DFT results

## Rh2CoGa [No. 225]
r2SCAN meta-GGA results
density: 10.60 g/cm³
energy above competing phases: 17 meV/atom
cohesive energy: 4.98 eV/atom

## CaFe2AsN [No. 63]
r2SCAN meta-GGA results
density: 5.56 g/cm³
energy above competing phases: -28 meV/atom
cohesive energy: 4.49 eV/atom
states at Fermi level: 0.06 per eV per atom

## Li2CaSiO4 [I-42m]
GGA-PBEsol results
density: 2.98 g/cm³

## LaNiGe2Si [No. 44]
r2SCAN meta-GGA results
density: 6.76 g/cm³
cohesive energy: 4.83 eV/atom
states at Fermi level: 0.215 per eV per atom

## NdNi2Si2 [I4/mmm]
r2SCAN meta-GGA results
density: 6.76 g/cm³
states at Fermi level: 0.607 per eV per atom

## SrHfS2 [No. 194]
r2SCAN+rVV10 results
density: 6.67 g/cm³
energy above competing phases: 233 meV/atom
cohesive energy: 5.58 eV/atom
states at Fermi level: 0.02 per eV per atom

## TiOsSi [No. 189]
r2SCAN meta-GGA results
density: 10.59 g/cm³
cohesive energy: 6.59 eV/atom
states at Fermi level: 0.596 per eV per atom

## Sn2(BF4)F3 [P3m1]
r2SCAN+rVV10 results
density: 3.78 g/cm³
energy above competing phases: 25 meV/atom
cohesive energy: 4.65 eV/atom

## Pb2FeOsO6 [No. 146]
r2SCAN+rVV10 results
density: 10.18 g/cm³
cohesive energy: 5.05 eV/atom

## V2OS2 [No. 139]
r2SCAN meta-GGA results
density: 3.50 g/cm³
energy above competing phases: 150 meV/atom
cohesive energy: 5.18 eV/atom
states at Fermi level: 0.45 per eV per atom

## V3TeCl4 [No. 8]
r2SCAN meta-GGA results
density: 3.76 g/cm³
cohesive energy: 3.98 eV/atom

## AgPtF6 [No. 15]
r2SCAN meta-GGA results
density: 6.28 g/cm³
cohesive energy: 3.20 eV/atom